Computed values

Task: estimate the r2SCAN+rVV10 result for a-Si0.69Mg0.31O1.69 (remark: a learned potential made the glass; this method failed its lab check; its conductivities tend to be low).
Answer: thermal conductivity (Allen-Feldman, 300 K) 0.956 W/m-K and thermal diffusivity coefficient at room temperature 0.487 mm²/s